Calculated properties

[r²SCAN+D3] CdI2-type SiS2 (space group P-3m1), orbitals: S Si: calculated band gap of the free-standing monolayer = 1.78 eV